Calculated properties

r2SCAN meta-GGA run on SrCeV2O8 in No. 119 finished: total magnetic moment per formula unit = 0.00 μB
r2SCAN+rVV10 run on O3-sodium cobalt oxide finished: total magnetic moment per formula unit = 0.00 μB
r2SCAN meta-GGA run on Ni5ZnTe2 in I4/mmm (remark: the magnetic order is undecided) finished: total magnetic moment per formula unit = 0.00 μB
DFT (PBE) run on Ti3MoAl2 in No. 164 finished: total magnetic moment per formula unit = 0.00 μB